First-principles data

According to GW (G0W0 from PBE), ordered GaP0.75As0.25 (Cc) has a computed widest gap near the Fermi level of 1.853 eV and a computed gap between filled and empty levels of 1.853 eV. As measured, GaP0.75As0.25 (alloy, F-43m) has a band gap of 2.12 eV (300 K, indirect, single-crystal epitaxial film, optical measurement).